GeSiC (Ima2), pressure: 1.5 GPa
functional: DFT-LDA
density of states within about 0.2 eV of the Fermi level: 0.391 states/eV per atom